DFT results

VIn2MgO6 (P1); r²SCAN+U; magnetic moment: 1.0 μB per formula unit
Cu3Au2Ni4 (C2/m); GGA-PBEsol (remark: another spin order may be lower); magnetic moment: 0.85 μB/formula unit
GaOCl (Pca21); optB86b-vdW; total magnetic moment: 0.00 μB/formula unit
CdLi2SiTe4 (I-4); r²SCAN+rVV10; magnetic moment per formula unit: 0.00 μB
Cs2Se3 (Cmc21); GGA-PBE; total spin moment: 0.00 μB/formula unit
TiClF3 (I4mm); rev-vdW-DF2; magnetic moment: 0.00 μB/formula unit
CoTl2TeO7 (Imma); r²SCAN+U; net moment per formula unit: 0.00 μB
MnAs2O6 (P-31m); r²SCAN+rVV10; total spin moment: 0.00 μB/formula unit
GaRhTi (P63/mmc); r²SCAN; total spin moment per formula unit: 0.10 μB
Mn2FeGe3 (Cmmm); GGA-PBEsol; magnetic moment: 5.23 μB per formula unit
Zn2Cd2TeSe3 (C2); HSE06+D3; magnetic moment: 0.00 μB/formula unit
Y2Sr3Si3 (Pc); r²SCAN (remark: the magnetic order is undecided); magnetic moment: 0.44 μB per formula unit
Y3MnGa3Ge2 (P-62m); r²SCAN; total magnetic moment: 0.00 μB per formula unit
ZnAgCr4Se8 (F-43m); GGA-PBEsol; net moment: 11.06 μB/formula unit
V3O5F (Pm); r²SCAN+U; total spin moment: 4.00 μB per formula unit
HfAgCsTe3 (P21/m); r²SCAN+rVV10; total magnetic moment: 0.00 μB per formula unit